- Mg2Zr2Au2AgZn [P-4m2]: HSE06 hybrid DFT cell volume V 147.9 Å³, number of atoms in the cell 8, volume per atom 18.49 Å³
- ZrTaCo2Ni2 [Imm2]: PET-OMat-S (machine-learned potential) conventional cell volume (Z = 2) 159.3 Å³
- Fe2Pd [Cmmm]: HSE06 hybrid DFT unit cell volume 167.9 Å³, number of formula units Z 4, volume per atom 13.99 Å³
- Tl3NbS4 [I-43m]: r2SCANh conventional cell volume (16 atoms) 462.1 Å³
- CuRu2OI6 [P2/m]: r2SCAN+rVV10 cell volume (Z = 2) 587.8 Å³
- BaCaSnBi [Pmmm]: DFT (PBEsol) unit cell volume (Z = 1) 129.2 Å³
- 4H-cadmium iodide: PBE+D3(BJ) unit cell volume 212.6 Å³, number of formula units Z 2
- CuPdVO6 [P-421m]: r2SCANh cell volume (Z = 2) 176.9 Å³, volume per atom 9.830 Å³
- CsRbTe [P-62m]: r2SCAN+rVV10 unit cell volume 429.9 Å³, number of atoms in the cell 9
- NbP (niobium phosphide) [R3m]: PET-OMat-S (machine-learned potential) unit cell volume (hexagonal axes, Z = 6) 196.0 Å³, volume per atom 16.34 Å³
- NiAl2S4 [C2/m]: BEEF-vdW volume of the conventional unit cell 285.0 Å³, number of atoms in the cell 14, volume per atom 20.35 Å³
- Y4MgAu [F-43m]: r2SCAN meta-GGA cell volume (Z = 16) 2756 Å³
- Ir2GaPb [P-6m2]: DFT (PBE) volume of the unit cell 77.23 Å³, number of atoms in the cell 4, volume per atom 19.31 Å³
- Ta2WCo9 [R3m]: EAM (force field) conventional cell volume (hexagonal axes) 440.0 Å³, number of formula units Z 3
- YAu3Ga2 [C2/m]: r2SCAN meta-GGA volume of the unit cell 454.0 Å³, number of atoms in the cell 24
- Ag3Si [P6_3/mmc]: HSE06 hybrid DFT unit-cell volume (8 atoms) 135.1 Å³
- Li7Mg5Ni4Ag2 [Cm]: DFT (PBEsol) unit-cell volume 533.2 Å³, number of atoms in the cell 36
- La2CoCuAu [Cmcm]: r2SCAN meta-GGA unit cell volume 483.6 Å³, number of formula units Z 4
- TiNb2MoO10 [P2_1]: rev-vdW-DF2 unit cell volume 384.4 Å³, number of formula units Z 2
- TiW [Cmmm]: EAM (force field) volume of the conventional unit cell (4 atoms) 67.16 Å³
- Sr3Hg3Sb4 [I-43d]: r2SCAN meta-GGA unit-cell volume 1194 Å³, number of formula units Z 4
- LuCo3 [R-3m]: RPBE unit cell volume (hexagonal axes) 523.1 Å³, number of atoms in the cell 36, volume per atom 14.53 Å³
- Hf3ZrC2N2 [P4mm]: BEEF-vdW conventional cell volume 98.20 Å³, number of atoms in the cell 8
- Pt7BiSb2 [I4/mmm]: r2SCAN meta-GGA unit cell volume (20 atoms) 374.2 Å³